Simulation summary

Compound & Space group & Functional & Result \\
\hline
BaSn5 & P6/mmm & DFT (PBEsol) & conventional cell volume 173.9 Å³; number of atoms in the cell 6 \\
CaPd$_{2}$P$_{2}$ & P4/mmm & DFT (r2SCAN) & volume of the conventional unit cell 84.35 Å³; number of atoms in the cell 5 \\